Computed values

In$_2$Al$_2$NAs$_3$ [Amm2, no. 38]; r2SCAN meta-GGA; cell volume (Z = 2): 348.2 Å³
HfCu$_5$Au$_4$ [C2/m, no. 12]; r2SCAN meta-GGA; cell volume (20 atoms): 296.5 Å³; volume per atom: 14.83 Å³
Sc5Al [Cmmm]; r2SCAN meta-GGA; cell volume (Z = 2): 276.0 Å³
YZrSnC [P6$_3$mc, no. 186]; SOGGA; cell volume: 153.8 Å³; number of atoms in the cell: 8